Compound, Space group, Functional, Remark, Total magnetic moment per formula unit [μB]
orthorhombic Zn₄Sn₃O₁₀, Pmn2₁, r2SCAN, -, 0.00
orthorhombic TiNiP, Pnma, r2SCAN, -, 0.00
tetragonal Ba₂RuNbO₆, P4/mmm, r2SCAN+rVV10, another spin order may be lower, 1.20
hexagonal Sr₃Cu₂Si₄, P-62m, r2SCAN+rVV10, -, 0.00
cubic Rh₂TaGa, Fm-3m, r2SCAN, -, 0.6
tetragonal MnPd₅P, P4/mmm, r2SCAN, -, 4.59
rhombohedral BaCo₂Sb₂O₈, R-3, r2SCAN+U, -, 0.00
rhombohedral Ca₂RuCuO₆, R3, PBEsol, doubtful; another spin order may be lower, 1.0
tetragonal Mn₄RhCo₃, I4/mmm, HSE06, -, 20.55
tetragonal Mn₂AuIn, P4/mmm, LDA, -, 0.00
tetragonal Zr₂GeO₆, P4₂/nmc, r2SCAN, -, 0.00
hexagonal RbHg₂, P6/mmm, r2SCAN, -, 0.00
orthorhombic Sr₃Cu₄, Cmcm, r2SCAN, -, 0.00
orthorhombic Ba₅Zn₆, Cmmm, r2SCAN, -, 0.00
trigonal MgZnSeS, P3m1, r2SCAN+rVV10, -, 0.00
rhombohedral Zr₂VSe₆, R-3, LDA, another spin order may be lower, 1.10
PtNi, P-3m1, PBEsol, other calculations of this phase find no net moment, 1.02
cubic Cs₂RbBiF₆, Fm-3m, r2SCAN, -, 0.00
cubic ScCu₅, F-43m, r2SCAN, -, 0.00
MgBe13, Fm-3c, r2SCAN, -, 0.00
orthorhombic Eu₃Ir₄Zn₇, Immm, PBE+U, another spin order may be lower, 21.29
monoclinic Mn₄Ti₃Ge₂O₁₈, C2/m, r2SCAN+U, -, 0.00
monoclinic lithium tetraiodogallate, P2₁/c, r2SCAN+rVV10, -, 0.00
Nd2Zr3N3, P4/mmm, r2SCAN, 4f moments left out, 0.00